{"formula": "tetragonal Mg2Rh5Si2As", "sg": "#127", "xc": "DFT (r2SCAN)", "convex hull distance ΔE_hull [meV/atom]": 82, "atomization energy per atom [eV per atom]": 4.99, "Fermi-level density of states [per eV per atom]": 0.21, "γ_band [mJ/(mol K²)]": 4.9, "density [g/cm3]": 7.85}
{"formula": "trigonal Ag7Au3Sb", "sg": "#156", "xc": "DFT (r2SCAN)", "convex hull distance ΔE_hull [meV/atom]": 117, "atomization energy per atom [eV per atom]": 2.93, "Fermi-level density of states [per eV per atom]": 0.29, "γ_band [mJ/(mol K²)]": 7.5, "density [g/cm3]": 11.65, "formation energy per atom including spin-orbit coupling [eV per atom]": 0.060}
{"formula": "CrCo5", "sg": "Cm", "xc": "DFT (r2SCAN)", "convex hull distance ΔE_hull [meV/atom]": 175, "atomization energy per atom [eV per atom]": 4.35, "Fermi-level density of states [per eV per atom]": 0.88, "γ_band [mJ/(mol K²)]": 12.48, "density [g/cm3]": 8.81}
{"formula": "tetragonal Co4Ni15Al", "sg": "#123", "xc": "DFT (r2SCAN)", "convex hull distance ΔE_hull [meV/atom]": 24, "atomization energy per atom [eV per atom]": 4.69, "Fermi-level density of states [per eV per atom]": 0.93, "γ_band [mJ/(mol K²)]": 44.0, "density [g/cm3]": 8.86}